Simulation summary

Sc₂Ni₂Ge (Immm), ε_biax = +2% in the (010) plane; PBEsol; lowest optical phonon at the zone centre (negative if imaginary): 112.4 cm⁻¹